Computed values

We ran DFT (PBEsol) on Ca₃Mg₃N₄ (space group C2) and found that its unit cell volume is 298.4 Å³, its number of atoms in the cell is 20 and its volume per atom is 14.92 Å³. We ran r2SCAN meta-GGA on Zr₆Sb₂As (space group Amm2) and found that its unit cell volume is 391.5 Å³, its number of formula units Z is 2 and its volume per atom is 21.75 Å³.